DFT results

Calculations on GeRuS [Pmn2₁] with r2SCAN shifted to the HSE06 gap yield a na(589 nm) of 4.72, a RI at 589 nm (along b) of 5.70 and a nc(589 nm) of 5.27.